Computed values

Sr2GaBiSb (Pmmn)
functional: r2SCAN+rVV10
Sr 4d projected DOS at the Fermi level (states/eV per Sr atom): 0.28
Ga 4s projected DOS at the Fermi level (states/eV per Ga atom): 0.077
Ga 4p projected DOS at the Fermi level (states/eV per Ga atom): 0.67
Bi 6s projected DOS at the Fermi level (states/eV per Bi atom): 0.027
Bi 6p projected DOS at the Fermi level (states/eV per Bi atom): 0.20
Sb 5s projected DOS at the Fermi level (states/eV per Sb atom): 0.003

Sr2Ni2In (Immm)
functional: r2SCAN meta-GGA
Sr 4d projected DOS at the Fermi level (states/eV per Sr atom): 0.41
Ni 3d projected DOS at the Fermi level (states/eV per Ni atom): 0.69
In 5s projected DOS at the Fermi level (states/eV per In atom): 0.040
In 5p projected DOS at the Fermi level (states/eV per In atom): 0.84

Sr<sub>5</sub>MgIn<sub>4</sub> (P4/mmm, tetragonal)
functional: r2SCAN meta-GGA
Sr 4d projected DOS at the Fermi level (states/eV per Sr atom): 0.48
In 5s projected DOS at the Fermi level (states/eV per In atom): 0.039
In 5p projected DOS at the Fermi level (states/eV per In atom): 0.63

TiNbGe2Sb2 (P4mm)
functional: r2SCAN meta-GGA
Ti 3d projected DOS at the Fermi level (states/eV per Ti atom): 0.77
Nb 4d projected DOS at the Fermi level (states/eV per Nb atom): 0.63
Ge 4s projected DOS at the Fermi level (states/eV per Ge atom): 0.011
Ge 4p projected DOS at the Fermi level (states/eV per Ge atom): 0.098
Sb 5s projected DOS at the Fermi level (states/eV per Sb atom): 0.008
Sb 5p projected DOS at the Fermi level (states/eV per Sb atom): 0.13

La<sub>2</sub>NiPtSi<sub>4</sub> (Amm2, orthorhombic)
functional: r2SCAN meta-GGA
La 5d projected DOS at the Fermi level (states/eV per La atom): 0.55
La 4f projected DOS at the Fermi level (states/eV per La atom): 0.082
Ni 3d projected DOS at the Fermi level (states/eV per Ni atom): 0.87
Pt 5d projected DOS at the Fermi level (states/eV per Pt atom): 0.41
Si 3p projected DOS at the Fermi level (states/eV per Si atom): 0.25

Gd5CoSb2 (Pnma)
functional: r2SCAN+rVV10
Gd 5d projected DOS at the Fermi level (states/eV per Gd atom): 0.55
Gd 4f projected DOS at the Fermi level (states/eV per Gd atom): 0.032
Co 3d projected DOS at the Fermi level (states/eV per Co atom): 0.29
Sb 5s projected DOS at the Fermi level (states/eV per Sb atom): 0.007
Sb 5p projected DOS at the Fermi level (states/eV per Sb atom): 0.084

IrPtZnGa (F-43m, cubic)
functional: r2SCAN meta-GGA
Ir 5d projected DOS at the Fermi level (states/eV per Ir atom): 0.70
Pt 5d projected DOS at the Fermi level (states/eV per Pt atom): 0.48
Zn 3d projected DOS at the Fermi level (states/eV per Zn atom): 0.008
Ga 4s projected DOS at the Fermi level (states/eV per Ga atom): 0.032
Ga 4p projected DOS at the Fermi level (states/eV per Ga atom): 0.29

Y<sub>2</sub>PSe (R-3m, rhombohedral)
functional: r2SCAN meta-GGA
Y 4d projected DOS at the Fermi level (states/eV per Y atom): 0.55
P 3p projected DOS at the Fermi level (states/eV per P atom): 0.067
Se 4p projected DOS at the Fermi level (states/eV per Se atom): 0.076

MgZrTa (Cmme, orthorhombic)
functional: r2SCAN meta-GGA
Zr 4d projected DOS at the Fermi level (states/eV per Zr atom): 1.20
Ta 5d projected DOS at the Fermi level (states/eV per Ta atom): 1.00

Ho<sub>3</sub>Co<sub>4</sub>Ge<sub>13</sub> (Pm-3n, cubic)
functional: r2SCAN meta-GGA
Ho 5d projected DOS at the Fermi level (states/eV per Ho atom): 0.27
Co 3d projected DOS at the Fermi level (states/eV per Co atom): 0.36
Ge 4s projected DOS at the Fermi level (states/eV per Ge atom): 0.036
Ge 4p projected DOS at the Fermi level (states/eV per Ge atom): 0.21

Sc<sub>4</sub>NiRu<sub>3</sub> (P4/mmm, tetragonal)
functional: r2SCAN meta-GGA
Sc 3d projected DOS at the Fermi level (states/eV per Sc atom): 0.35
Ni 3d projected DOS at the Fermi level (states/eV per Ni atom): 0.22
Ru 4d projected DOS at the Fermi level (states/eV per Ru atom): 0.29

CoNiPd<sub>2</sub> (P-1, triclinic)
functional: r2SCAN meta-GGA
Co 3d projected DOS at the Fermi level (states/eV per Co atom): 0.82
Ni 3d projected DOS at the Fermi level (states/eV per Ni atom): 1.03
Pd 4d projected DOS at the Fermi level (states/eV per Pd atom): 0.50